mullite-type Bi2Fe4O9 | r²SCAN+U (on a learned potential's structures, which DFT didn't relax again where its forces were small, with any size correction from that potential's own relaxations) (remark: here with no correction for the supercell's size) | migration energy for vacancy-mediated O diffusion along the most favorable pathway: 1.29 eV